First-principles data

* YSc$_{2}$Ni$_{4}$Si$_{4}$ (No. 71): DFT (r2SCAN) permittivity at 633 nm (ε1) 6.2, permittivity at 633 nm (ε2) 20
* ScCoRuSi$_{2}$ (No. 119): DFT (r2SCAN) permittivity at 633 nm (ε1) -2.6, permittivity at 633 nm (ε2) 18
* SrMgAgAu$_{2}$ (No. 119): DFT (r2SCAN) permittivity at 633 nm (ε1) -8.7, permittivity at 633 nm (ε2) 9.3
* Y$_{6}$MgNi$_{2}$ (No. 71): DFT (r2SCAN) permittivity at 633 nm (ε1) -4.3, permittivity at 633 nm (ε2) 16